Simulation summary

| compound | symmetry | case | functional | remark | CBM effective mass [m_e] |
|---|---|---|---|---|---|
| MgZnNBr | R3m, rhombohedral | at 1 GPa | RPBE+D3 | - | 0.16 |
| Sr2OBr2 | Cmmm, orthorhombic | - | DFT-PBE | - | 0.33 |
| Sr2ZrSnO6 | P4/mmm, tetragonal | - | DFT (LDA) | - | 0.37 |
| ScAlN2 | R3m | -0.8% uniaxial strain along [1-100] | BLYP | doubtful: the k-points may have missed a band edge, or a crossing of bands | 1.84 |